DFT results

At the DFT-r2SCAN level, thallium dihydrogen phosphite (TlH2PO3) in Pna2$_1$, #33 shows a vibrational entropy (50 K) of 35.7 J/(mol K), a vibrational entropy (100 K) of 72.8 J/(mol K), a vibrational entropy (200 K) of 122.5 J/(mol K), a vibrational entropy (298 K) of 158.9 J/(mol K), a vibrational entropy (600 K) of 240.8 J/(mol K) and a vibrational entropy (1000 K) of 313.6 J/(mol K). At the DFT-r2SCAN level, delta-NbNi$_3$ shows a vibrational entropy (50 K) of 5.6 J/(mol K), a vibrational entropy (100 K) of 29.2 J/(mol K), a vibrational entropy (200 K) of 78.8 J/(mol K), a vibrational entropy (298 K) of 114.4 J/(mol K), a vibrational entropy (600 K) of 181.2 J/(mol K) and a vibrational entropy (1000 K) of 231.6 J/(mol K). According to DFT-r2SCAN, Ti$_8$CN$_7$ in Fm$\bar{3}$m, #225 has a vibrational entropy (50 K) of 3 J/(mol K), a vibrational entropy (100 K) of 32 J/(mol K), a vibrational entropy (200 K) of 131 J/(mol K), a vibrational entropy (298 K) of 232 J/(mol K), a vibrational entropy (600 K) of 466 J/(mol K) and a vibrational entropy (1000 K) of 659 J/(mol K). At the DFT-r2SCAN level, CuGeON in Pmc2$_1$, #26 shows a vibrational entropy (50 K) of 6.8 J/(mol K), a vibrational entropy (100 K) of 23.6 J/(mol K), a vibrational entropy (200 K) of 55.6 J/(mol K), a vibrational entropy (298 K) of 82.0 J/(mol K), a vibrational entropy (600 K) of 139.6 J/(mol K) and a vibrational entropy (1000 K) of 187.6 J/(mol K).